| crystal | symmetry | theory | result |
|---|---|---|---|
| zinc germanium dinitride (ZnGeN₂) | #160 | DFT-PBE | unit cell volume (hexagonal axes, Z = 3) 143.8 Å³; volume per atom 11.98 Å³ |
| Sc₆Ir₂O | #14 | DFT-r2SCAN | volume of the conventional unit cell 334.4 Å³; number of atoms in the cell 18 |
| VIrMn | #194 | mBEEF | volume of the unit cell 73.45 Å³; number of atoms in the cell 6; volume per atom 12.24 Å³ |
| IrBiTe | #29 | BEEF-vdW | unit cell volume (Z = 4) 295.0 Å³; volume per atom 24.58 Å³ |
| Ba2ZnBiSb | Ima2 | PET-OMat-S (machine-learned potential) | unit cell volume 758.4 Å³; number of atoms in the cell 20 |
| lutetium carbodiimide (Lu₂(CN₂)₃) | #155 | DFT-HSE06 | volume of the conventional unit cell (hexagonal axes) 507.5 Å³; number of atoms in the cell 33 |
| MgIrGe | #129 | DFT-PBEsol | unit-cell volume (Z = 2) 102.1 Å³ |
| BaMg₂Si₂O₇ | #62 | DFT-r2SCAN | volume of the unit cell 638.9 Å³; number of atoms in the cell 48; volume per atom 13.31 Å³ |
| LaSc₃Co₄Te₄ | #215 | DFT-PBE | conventional cell volume 238.9 Å³; number of atoms in the cell 12; volume per atom 19.91 Å³ |
| WFePt2 | P4/mmm | MACE-MPA-0 (machine-learned potential) | cell volume V (Z = 1) 59.19 Å³; volume per atom 14.80 Å³ |
| ErTmAg₂S₄ | #10 | r²SCAN+rVV10 | unit cell volume (Z = 1) 164.7 Å³ |
| P8Se12 | P-1 | r²SCAN+D4 | cell volume 573.2 Å³; number of atoms in the cell 20 |
| CsGaS₂ | #23 | r²SCAN+rVV10 | cell volume (Z = 4) 620.0 Å³ |
| TlBiCdTe3 | P63mc | r²SCAN+rVV10 | conventional cell volume 420.6 Å³; number of atoms in the cell 12 |
| RbMoTeO₆ | #162 | DFT-r2SCAN | volume of the unit cell 305.2 Å³; number of formula units Z 2 |
| Ir₃₆Zn₃₆B | #156 | DFT-r2SCAN | unit cell volume (73 atoms) 1007 Å³; volume per atom 13.80 Å³ |
| thortveitite-type indium pyrosilicate | - | B3LYP | unit cell volume (22 atoms) 269.5 Å³ |
| W₄C₃ | #166 | MACE-MPA-0 (machine-learned potential) | unit cell volume (hexagonal axes, 21 atoms) 235.8 Å³; volume per atom 11.23 Å³ |
| CrPt2Ag | P4/mmm | DFT-HSE06 | cell volume 61.42 Å³; number of formula units Z 1 |
| Co₃Al₂Si₃ | #2 | DFT-r2SCAN | unit-cell volume 192.5 Å³; number of atoms in the cell 16 |
| Ga2AsSb | P3m1 | DFT-HSE06 | volume of the unit cell 414.7 Å³; number of formula units Z 4 |
| BaSrTe₂ | #194 | DFT-PBE | volume of the conventional unit cell 326.1 Å³; number of formula units Z 2; volume per atom 40.76 Å³ |
| SnZnTe2 | R-3m | PET-OMAD-S (machine-learned potential) | cell volume (hexagonal axes, Z = 3) 316.7 Å³ |
| dipotassium disilicate (K₂Si₂O₅) | #9 | MS2 | volume of the conventional unit cell (Z = 12) 1657 Å³ |